Calculated properties

When PuSbO₅ [C2/c] is calculated with HSE06 hybrid DFT, the calculated minimum direct band gap is 3.22 eV.

When Al₃Tb₂Ge₄ [Cmce] is calculated with r2SCAN meta-GGA, the interband contribution to ε2 at 3 eV is 23 and the interband contribution to ε2 at 5 eV is 8.2.